Computed values

At the r²SCAN+U shifted to the HSE06 gap level, FeTiO3 (Cmcm, orthorhombic) shows a refractive index along the a axis at 589 nm of 1.96, a refractive index nb at 589 nm of 2.08 and a c-axis refractive index at 589 nm of 1.97. Experiment gives FeTiO3 (ilmenite, R-3) a refractive index of 2.7 (at 589 nm, in the basal plane).
At the r²SCAN shifted to the HSE06 gap+SOC level, Ca4BiAsI2 (P2/m, monoclinic) shows a refractive index at 589 nm normal to the ab plane of 2.82, a refractive index nb at 589 nm of 2.92 and a refractive index along the a axis at 589 nm of 3.09.
At the r²SCAN+rVV10 shifted to the HSE06 gap level, C4H4CdN10 (Pbcn, orthorhombic) shows a refractive index along the a axis at 589 nm of 6.03, a refractive index nb at 589 nm of 3.68 and a c-axis refractive index at 589 nm of 6.56.
According to r²SCAN+rVV10 shifted to the HSE06 gap, BiMnSe2I (C2/m) has a RI at 589 nm (28° from the c axis) of 3.30, an index of refraction at 42° to the a-axis for a wavelength of 589 nm of 3.70 and a n(589 nm) at 30° from the b axis of 3.74.
According to r²SCAN+rVV10 shifted to the HSE06 gap, C22H36N6NiO2S4 (P-1) has a n(589 nm) at 23° from the b axis of 1.64, a RI at 589 nm (29° from the c axis) of 1.91 and an index of refraction at 26° to the a-axis for a wavelength of 589 nm of 3.18.
At the r²SCAN+rVV10 shifted to the HSE06 gap level, C20H28MgNa2O26 (C2/m, monoclinic) shows an index of refraction at 22° to the a-axis for a wavelength of 589 nm of 1.47, a RI at 589 nm (34° from the c axis) of 1.83 and a refractive index nb at 589 nm of 1.85.
At the r²SCAN+rVV10 shifted to the HSE06 gap level, Ca(N3)2·2H2O (P2_1/c, monoclinic) shows a RI at 589 nm (7° from the c axis) of 1.54, a refractive index nb at 589 nm of 1.57 and a 589 nm index of refraction with vibration direction approximately normal to (100) of 2.36.
At the r²SCAN shifted to the HSE06 gap level, Ca2LaRuO6 (Pc, monoclinic) shows an index of refraction at 57° to the a-axis for a wavelength of 589 nm of 2.27, a RI at 589 nm (23° from the c axis) of 2.32 and a refractive index nb at 589 nm of 2.34.
According to r²SCAN+U shifted to the HSE06 gap, CrAsO4 (Imma, orthorhombic) has a refractive index along the a axis at 589 nm of 1.82, a refractive index nb at 589 nm of 1.91 and a c-axis refractive index at 589 nm of 1.89.
At the r²SCAN shifted to the HSE06 gap level, Ca5Si2O8(CO3) (P21/c) shows a refractive index nb at 589 nm of 1.67, a RI at 589 nm (12° from the c axis) of 1.70 and an index of refraction at 23° to the a-axis for a wavelength of 589 nm of 1.71. Experiment gives Ca5Si2O8(CO3) (P21/c) a refractive index of 1.674 (spurrite, single crystal, at 589 nm).
At the r²SCAN shifted to the HSE06 gap level, Sr2MnTe2F2 (P-4m2, tetragonal) shows a n⊥c (λ = 589 nm) of 2.45 and a c-axis refractive index at 589 nm of 2.29.
At the r²SCAN+rVV10 shifted to the HSE06 gap level, KAgSe2 (C2/c, monoclinic) shows an index of refraction at 46° to the a-axis for a wavelength of 589 nm of 2.81, a RI at 589 nm (27° from the c axis) of 3.63 and a refractive index nb at 589 nm of 4.45.
At the r²SCAN shifted to the HSE06 gap level, CaFeB14 (Imma) shows a refractive index along the a axis at 589 nm of 3.96, a refractive index nb at 589 nm of 4.56 and a c-axis refractive index at 589 nm of 3.72.
At the r²SCAN+rVV10 shifted to the HSE06 gap level, CsCuRhCl6 (C2, monoclinic) shows a RI at 589 nm (16° from the c axis) of 1.85, an index of refraction at 18° to the a-axis for a wavelength of 589 nm of 2.01 and a refractive index nb at 589 nm of 2.02.
At the r²SCAN+rVV10 shifted to the HSE06 gap level, Cu2TiF8 (C2/m, monoclinic) shows a refractive index nb at 589 nm of 1.54, a RI at 589 nm (28° from the c axis) of 1.63 and an index of refraction at 15° to the a-axis for a wavelength of 589 nm of 1.65.
At the r²SCAN+rVV10 shifted to the HSE06 gap level, Rb2CaUSe4 (P2/m, monoclinic) shows a RI at 589 nm (39° from the c axis) of 2.10, an index of refraction at 22° to the a-axis for a wavelength of 589 nm of 2.24 and a refractive index nb at 589 nm of 2.30.
At the r²SCAN shifted to the HSE06 gap level, Y2Mo3O12 (P-42_1m, tetragonal) shows a n⊥c (λ = 589 nm) of 1.94 and a c-axis refractive index at 589 nm of 1.97. Experimentally, it has a refractive index of 2.043 (tetragonal, at 533 nm, along c).
According to r²SCAN shifted to the HSE06 gap, K3VO3Se (R3c) has a n⊥c (λ = 589 nm) of 1.83 and a c-axis refractive index at 589 nm of 1.95.
According to r²SCAN shifted to the HSE06 gap, SrCa3Mg4Si8O24 (P2, monoclinic) has an index of refraction at 39° to the a-axis for a wavelength of 589 nm of 1.66, a refractive index nb at 589 nm of 1.67 and a RI at 589 nm (23° from the c axis) of 1.69.
According to r²SCAN+U shifted to the HSE06 gap, Ga2TiF8 (C2/m, monoclinic) has a RI at 589 nm (23° from the c axis) of 1.70, an index of refraction at 26° to the a-axis for a wavelength of 589 nm of 1.72 and a refractive index nb at 589 nm of 1.88.
At the r²SCAN+U shifted to the HSE06 gap level, K3Cr(PO4)2 (C2/m) shows a RI at 589 nm (23° from the c axis) of 1.67, an index of refraction at 589 nm for light polarized almost perpendicular to the ac-plane of 1.69 and an index of refraction at 23° to the a-axis for a wavelength of 589 nm of 1.69.
According to r²SCAN shifted to the HSE06 gap, PdPtSbO6 (C2/c, monoclinic) has a refractive index nb at 589 nm of 2.85, a RI at 589 nm (6° from the c axis) of 3.59 and a 589 nm index of refraction with vibration direction approximately normal to (100) of 3.66.
According to r²SCAN shifted to the HSE06 gap+SOC, LiAlPo2 (I-42d, tetragonal) has a n⊥c (λ = 589 nm) of 3.22 and a c-axis refractive index at 589 nm of 3.31.
According to r²SCAN shifted to the HSE06 gap, Rb3Na2PuF9 (P-3m1) has a n⊥c (λ = 589 nm) of 1.44 and a c-axis refractive index at 589 nm of 1.46.